Simulation summary

| compound | symmetry | method | result |
|---|---|---|---|
| Zr3SeS | Cmcm | HSE06+D3(BJ) | unit cell volume 382.7 Å³; number of atoms in the cell 20 |
| CuO | P42/mmc | PBEsol | unit cell volume 42.60 Å³; number of formula units Z 2 |
| MgZr3Au2NiAl2 | Amm2 | AM05 | unit cell volume (Z = 2) 319.5 Å³ |
| Bi3GaBr3 | Pm-3m | PBEsol | unit cell volume (7 atoms) 219.6 Å³ |
| LaBiO3 | C2/m | PBEsol | unit cell volume (20 atoms) 357.0 Å³ |
| BaCu4As2 | Cmmm | PBEsol | unit cell volume (14 atoms) 248.2 Å³; volume per atom 17.73 Å³ |
| Cu7Ge2 | Im-3m | r2SCAN | unit cell volume 664.7 Å³; number of atoms in the cell 54; volume per atom 12.31 Å³ |
| FeAg4Pd2Cu2 | Cm | MACE-MPA-0 (machine-learned potential) | unit cell volume (Z = 2) 279.6 Å³; volume per atom 15.54 Å³ |
| Y2Fe3Al | R-3m | r2SCAN | unit cell volume (hexagonal axes, 18 atoms) 315.2 Å³ |
| Ti3SiC | Pm-3m | PET-OMat-S (machine-learned potential) | unit cell volume 70.24 Å³; number of atoms in the cell 5; volume per atom 14.05 Å³ |
| In2Al2BAs2P3 | Cm | HSE06 | unit cell volume (Z = 2) 422.3 Å³; volume per atom 21.11 Å³ |
| GaAl4N2P3 | I-4m2 | SG4 | unit cell volume 310.8 Å³; number of atoms in the cell 20 |
| CuC5NH5Cl3 | P-1 | r²SCAN+rVV10 | unit cell volume 360.3 Å³; number of formula units Z 2 |
| CsNb6S8 | P-3 | r2SCAN | unit cell volume 283.5 Å³; number of formula units Z 1; volume per atom 18.90 Å³ |
| WNi2 | Immm | r2SCAN | unit cell volume (6 atoms) 72.66 Å³ |
| Hg3Sb2Se3 | R3m | r²SCAN+D4 | unit cell volume (hexagonal axes, Z = 3) 711.6 Å³ |